DFT results

Task: estimate the r2SCAN+rVV10 with HSE06 band edges result for a C-on-F antisite in Sc2CF2 (P-3m1) (optimal growth conditions for forming the defect) (remark: further charges may be stable).
Answer: formation energy with the Fermi level at midgap 2.18 eV

Q: What does r2SCAN+rVV10 with HSE06 band edges give for a F dopant on an O site in C16H12N2O8 (P-1) (2i site, fractional coordinates 0.31, 0.17, 0.72, in equilibrium with the competing phases the host would decompose into)?
A: The formation energy with the Fermi level at midgap is 1.10 eV.

Q: What does r2SCAN with HSE06 band edges give for a C dopant on an O site in ErKO2 (R-3m) (optimal growth conditions for forming the defect) (remark: further charges may be stable)?
A: The formation energy with the Fermi level at midgap is 4.51 eV.

Q: What does r2SCAN with HSE06 band edges give for Si vacancy in delta′-SrSiO3 (P21/c) (site 4e at 0.16 0.09 0.41, in the growth that favours it most)?
A: The formation energy with the Fermi level at midgap is 3.74 eV.

Task: estimate the r2SCAN+rVV10 with HSE06 band edges result for an As dopant on a Se site in silicon diselenide (I4/mcm) (optimal growth conditions for forming the defect).
Answer: formation energy with the Fermi level at midgap 1.12 eV

Q: What does r2SCAN with HSE06 band edges give for a Ge dopant on a Sb site in marcasite-type ruthenium diantimonide (Pnnm) (optimal growth conditions for forming the defect) (remark: further charges may be stable)?
A: The formation energy with the Fermi level at midgap is 0.75 eV.

Task: estimate the r2SCAN+rVV10 with HSE06 band edges result for a N dopant on a Se site in Sr2Si2Se5 (P21/c) (4e site at (0.09, 0.08, 0.94), most favorable growth conditions for the defect) (remark: further charges may be stable).
Answer: formation energy with the Fermi level at midgap 1.83 eV

Task: estimate the r2SCAN with HSE06 band edges result for a N-on-Al antisite in ordered In0.5Al0.5N (Pna21) (in equilibrium with the competing phases the host would decompose into).
Answer: formation energy with the Fermi level at midgap 6.19 eV

Task: estimate the r2SCAN+rVV10 with HSE06 band edges result for a native Ge interstitial in GST124 (R3m) (optimal growth conditions for forming the defect) (remark: further charges may be stable).
Answer: formation energy with the Fermi level at midgap 1.17 eV

Q: What does r2SCAN with HSE06 band edges give for the Ba vacancy in ZrBaN2 (P4/nmm) (optimal growth conditions for forming the defect)?
A: The formation energy with the Fermi level at midgap is 3.08 eV.

Task: estimate the r2SCAN with HSE06 band edges result for a Zr dopant on an In site in InCaF5 (C2/c) (optimal growth conditions for forming the defect) (remark: further charges may be stable).
Answer: formation energy with the Fermi level at midgap -1.00 eV

Q: What does r2SCAN with HSE06 band edges give for a Si dopant on a Ga site in GaCuTeS (Cc) (optimal growth conditions for forming the defect)?
A: The formation energy with the Fermi level at midgap is 0.91 eV.

Q: What does r2SCAN+rVV10 with HSE06 band edges give for the Se vacancy in ordered Mg0.5Zn0.5Se (Pmc21) (2a position (0, 0.17, 0.38), optimal growth conditions for forming this defect)?
A: The formation energy with the Fermi level at midgap is 2.25 eV.

Q: What does r2SCAN+rVV10 with HSE06 band edges give for interstitial H in Bi4Mg5Ba (P-3m1) (optimal growth conditions for forming the defect)?
A: The formation energy with the Fermi level at midgap is 1.65 eV.

Task: estimate the r2SCAN+rVV10 with HSE06 band edges result for the Se vacancy in ordered Cd0.5Zn0.5Se (I-42d) (optimal growth conditions for forming the defect) (remark: further charges may be stable).
Answer: formation energy with the Fermi level at midgap 1.65 eV

Q: What does r2SCAN with HSE06 band edges give for a C dopant on a N site in ordered Ga0.75Al0.25N (P-43m) (optimal growth conditions for forming the defect) (remark: further charges may be stable)?
A: The formation energy with the Fermi level at midgap is 2.33 eV.